Computed values

Formula & Space group & Functional & Result \\
\hline
Hf$_{4}$ON & P2$_{1}$/c & r2SCAN meta-GGA & conventional cell volume (Z = 2) 183.2 Å³ \\
TiNbWN3 & Pm & GGA-PBEsol & conventional cell volume (Z = 2) 120.3 Å³; volume per atom 10.03 Å³ \\
Pt$_{3}$Pd$_{2}$Rh$_{2}$ & C2/m & r2SCAN meta-GGA & conventional cell volume (14 atoms) 207.3 Å³ \\
ZnSn$_{2}$CdO$_{4}$ & P4mm & DFT-LDA & conventional cell volume 242.3 Å³; number of atoms in the cell 16 \\
InCd$_{2}$AgS$_{4}$ & Pmn2$_{1}$ & HSE06 hybrid DFT & conventional cell volume (Z = 2) 402.9 Å³; volume per atom 25.18 Å³ \\
YRhC2 & Amm2 & MACE-MPA-0 (machine-learned potential) & conventional cell volume (Z = 2) 109.4 Å³ \\
Cd$_{8}$Hg$_{22}$CuGdS$_{32}$ & P$\bar{4}$2m & r2SCAN+rVV10 & conventional cell volume 1620 Å³; number of atoms in the cell 64 \\
HgRuBaGe & P4/nmm & GGA-PBEsol & conventional cell volume (Z = 2) 205.9 Å³ \\
LiScAuIn & F-43m & PET-MAD-S 1.6 (machine-learned potential) & conventional cell volume 290.9 Å³; number of atoms in the cell 16 \\
MgV2O2F6 & P1 & r2SCAN+U & conventional cell volume 160.7 Å³; number of atoms in the cell 11; volume per atom 14.61 Å³ \\
GaCuGeTe$_{4}$ & I$\bar{4}$ & r2SCAN+rVV10 & conventional cell volume (14 atoms) 406.4 Å³ \\
ZnSiN$_{2}$ & R3m & GGA-PBEsol & conventional cell volume (hexagonal axes) 125.5 Å³; number of atoms in the cell 12 \\
Si$_{3}$GeO$_{8}$ & P1 & r2SCAN meta-GGA & conventional cell volume (12 atoms) 210.1 Å³ \\
AuAgCaGeS$_{2}$Se$_{2}$ & C2 & PET-MAD-S 1.6 (machine-learned potential) & conventional cell volume 392.5 Å³; number of formula units Z 2 \\
BaCdS2O8 & R-3 & MACE-MPA-0 (machine-learned potential) & conventional cell volume (hexagonal axes, 36 atoms) 513.3 Å³ \\
Ga$_{3}$PAsSb & P3m1 & DFT-LDA & conventional cell volume 138.6 Å³; number of atoms in the cell 6 \\